DFT results

intermetallic Ag$_{2}$ZnGa$_{2}$ (space group Cmc2$_{1}$) / DFT (r2SCAN) / interband ε2 (3 eV): 11 / interband ε2 (5 eV): 3.3